Calculated properties

- TlLuBeS3 (space group Cmcm): DFT (r2SCAN) E(VB) − E(VB−1) 0.44 eV
- CsKCa2As2 (space group P4mm, no. 99): r2SCAN+rVV10 E(VB) − E(VB−1) 0.23 eV
- Pb4Y3BiO14 (space group R-3m): DFT (r2SCAN) E(VB) − E(VB−1) 0.00 eV
- BaHfS3 (space group Pm-3m): r2SCAN+rVV10 E(VB) − E(VB−1) 0.00 eV
- Ti(HPO3)2 (space group P-3, no. 147): r2SCAN+U+rVV10 E(VB) − E(VB−1) 0.17 eV
- NaTlCO3 (space group C2/m, no. 12): DFT (r2SCAN) E(VB) − E(VB−1) 0.43 eV
- Cs2PtCl4 (space group P4/mmm, no. 123): r2SCAN+rVV10 E(VB) − E(VB−1) 0.00 eV
- Ba2ZnBiSb (space group Cmc21, no. 36): r2SCAN+rVV10 E(VB) − E(VB−1) 0.08 eV
- C6H9NO4 (space group P212121, no. 19): r2SCAN+rVV10 E(VB) − E(VB−1) 0.00 eV
- C8H12O2 (space group P21/c, no. 14): r2SCAN+rVV10 E(VB) − E(VB−1) 0.00 eV
- ZrAs8O18 (space group C2/c): DFT (r2SCAN) E(VB) − E(VB−1) 0.00 eV
- FrBiPo2 (space group R-3m): r2SCAN+rVV10 E(VB) − E(VB−1) 0.00 eV
- Pt2As2O7 (space group Fd-3m, no. 227): DFT (r2SCAN) E(VB) − E(VB−1) 0.00 eV
- C12H15N3O7S (space group P21, no. 4): r2SCAN+rVV10 E(VB) − E(VB−1) 0.00 eV
- Cs2SnF4 (space group Cmcm, no. 63): DFT (r2SCAN) E(VB) − E(VB−1) 1.56 eV
- TlBa2DyS5 (space group Cmc21, no. 36): r2SCAN+rVV10 E(VB) − E(VB−1) 0.00 eV